DFT results

Bi4CdSn2Zn (space group I-4, no. 82) (at 4.5 GPa) was studied in r2SCAN+SOC, where its DOS within ~0.2 eV of E_F equals 0.095 states/eV per atom.

Within PBEsol, a (110) slab of As2LaU (space group P4/mmm, no. 123) (d_slab = 5.9 Å) is found to have a DOS within ~0.2 eV of E_F of 1.682 states/eV per atom, a spin polarisation near the Fermi level of 90.45 % and a maximum atom-resolved spin moment of 2.246 μB.